First-principles data

Task: estimate the MACE-MPA-0 (machine-learned potential) result for Ir<sub>3</sub>CuAl<sub>6</sub> (P3m1, trigonal).
Answer: volume of the conventional unit cell (10 atoms) 156.7 Å³

Q: What does DFT-r2SCAN give for Ti<sub>8</sub>V<sub>4</sub>PdAu<sub>3</sub> (Cm, monoclinic)?
A: The cell volume V (32 atoms) is 495.4 Å³.

Task: estimate the DFT-r2SCAN result for Mn3Sb2 (P-4m2).
Answer: volume of the unit cell 128.2 Å³ and number of atoms in the cell 5

Q: What does DFT-r2SCAN give for Cu<sub>4</sub>TiSe<sub>4</sub> (P-42m, tetragonal)?
A: The cell volume V is 183.8 Å³ and the number of atoms in the cell is 9.

Q: What does DFT-r2SCAN give for Ir2Ga2Sn (P63/mmc)?
A: The conventional cell volume (Z = 2) is 178.5 Å³ and the volume per atom is 17.85 Å³.

Task: estimate the DFT-r2SCAN result for Rb3AmO4 (P2/c).
Answer: volume of the unit cell 316.3 Å³, number of formula units Z 2 and volume per atom 19.77 Å³

Task: estimate the r²SCAN+rVV10 result for Mg<sub>5</sub>Te<sub>4</sub>S (I-4m2, tetragonal).
Answer: unit-cell volume 617.2 Å³ and number of formula units Z 2

Q: What does DFT-PBEsol give for RbOsF<sub>6</sub> (R-3m, rhombohedral)?
A: The volume of the conventional unit cell (hexagonal axes) is 406.3 Å³ and the number of formula units Z is 3.

Q: What does DFT-r2SCAN give for Ho<sub>3</sub>Rh<sub>2</sub>Si<sub>3</sub> (Cmcm, orthorhombic)?
A: The cell volume V (Z = 4) is 599.4 Å³.

Q: What does DFT-r2SCAN give for half-Heusler MgPdSb?
A: The unit-cell volume is 249.5 Å³ and the number of formula units Z is 4.

Q: What does DFT-PBE give for hexagonal BaVS<sub>3</sub>?
A: The unit cell volume (10 atoms) is 223.5 Å³.

Q: What does r²SCAN+rVV10 give for Ca<sub>2</sub>YTe<sub>3</sub> (P4/nmm, tetragonal)?
A: The unit cell volume (Z = 2) is 367.9 Å³ and the volume per atom is 30.66 Å³.

Task: estimate the PET-OMAD-S+D3(BJ) (machine-learned potential) result for ZnIn2S4 (P63mc).
Answer: cell volume V 303.7 Å³ and number of formula units Z 2

Task: estimate the r²SCAN+rVV10 result for In<sub>2</sub>TeSe (R3m, rhombohedral).
Answer: unit cell volume (hexagonal axes) 392.1 Å³, number of formula units Z 3 and volume per atom 32.67 Å³

Task: estimate the r²SCAN+rVV10 result for KFeN (P4/nmm, tetragonal).
Answer: volume of the unit cell 135.2 Å³ and number of atoms in the cell 6

Task: estimate the DFT-PBE result for Hf3Zr3N4O6 (Cm).
Answer: unit-cell volume 456.4 Å³, number of atoms in the cell 32 and volume per atom 14.26 Å³